First-principles data

According to r2SCAN, a random mixed crystal of Ta0.75Ho0.25B2 (P6/mmm, #191) has a mean nearest neighbour distances (Ta–B) of 2.48 Å and a mean nearest neighbour distances (Ho–B) of 2.52 Å.
According to r2SCAN, a random alloy of Be0.933Ag0.067Se (F-43m) has a mean nearest neighbour distances (Be–Se) of 2.24 Å and a mean nearest neighbour distances (Ag–Se) of 2.53 Å.
At the r2SCAN+rVV10 level, a random mixed crystal of Nb0.5Ta0.5S2 (P63/mmc, #194) shows a mean nearest neighbour distances (Nb–S) of 2.48 Å and a mean nearest neighbour distances (Ta–S) of 2.47 Å.